r²SCAN predicts that Pt1 Sb1 Sr1 in No. 187 has a ρ of 8.29 g/cc, a decomposition energy (negative if stable) of 6 meV/atom, an atomisation energy per atom of 4.42 eV/atom and a D(EF) of 0.46 per eV per atom.
r²SCAN gives O5 U1 Y2 in No. 166 a ρ of 7.55 g/cc, a decomposition energy (negative if stable) of 61 meV/atom and an atomisation energy per atom of 7.22 eV/atom.
r2SCAN+U predicts that Fe2SiO4 in Pnma has a ρ of 4.37 g/cc and a decomposition energy (negative if stable) of -21 meV/atom. Experiment gives it a density of 4.39 g/cm³ (fayalite (olivine)).
r²SCAN predicts that Mn1 Mo1 O4 in No. 216 has a ρ of 2.20 g/cc, a decomposition energy (negative if stable) of 83 meV/atom and an atomisation energy per atom of 5.45 eV/atom. Experimentally, Mn1 Mo1 O4 (C2/m) has a density of 4.05 g/cm³.